Computed values

When a vanadium atom occupying a Cu lattice site in CuSrSbOSe2 (P21/m) (at the chemical potential limit most favorable to the defect) is calculated with r2SCAN with HSE06 band edges (remark: further charges may be stable), the formation energy (charge +2, Fermi level at VBM) is 1.49 eV, the formation energy (charge +1, Fermi level at VBM) is 2.62 eV, the formation energy (charge 0, Fermi level at VBM) is 4.06 eV and the formation energy (charge -1, Fermi level at VBM) is 5.32 eV. We ran r2SCAN on Sn2Lu (Cmcm) and found that its pressure dependence ∂νi/∂P of the highest-frequency vibration is 3.5 cm-1/GPa, its −d ln ω_max/d ln V is 1.40, its minimum mode Grüneisen parameter γ_min (ω ≥ 50 cm-1) is 1.4 and its bulk modulus (K) is 65 GPa. We ran r2SCAN+SOC on AgLaAlCa (P4mm) and found that its volume per atom is 26.5 Å3/atom. We ran r2SCAN on AcLiAsH (P4/nmm) and found that its formation energy from the elements is -1.13 eV atom⁻¹. We ran r2SCAN+rVV10 on the (110) Sn2HgMgAs4 surface (I-4) (HgSnAs2-terminated, with MgSnAs2 beneath, from the bulk band edges) and found that its surface electron affinity χ is 5.08 eV. We ran r2SCAN on Ni2RbSe3 (R-3m) and found that its nearest-neighbour bond length d(Ni–Se) is 2.32 angstrom and its nearest-neighbour bond length d(Rb–Ni) is 3.43 angstrom. When V4Bi3YO16 (C222) is calculated with r2SCAN, the elastic constant C11 is 296 GPa, the elastic constant C12 is 90.4 GPa, the elastic constant C13 is 91.2 GPa, the elastic constant C22 is 142 GPa, the elastic constant C23 is 120 GPa and the elastic constant C33 is 143 GPa. We ran r2SCAN+U on CoNiY2O6 (R-3) and found that its Pugh's ratio B/G is 3.06, its longitudinal sound velocity vL is 6.51 km/s, its transverse sound velocity is 3.10 km/s, its average sound speed v_avg is 3.49 km/s, its T_Debye is 473 K and its minimum lattice thermal conductivity κ_min is 1.5 W/m-K.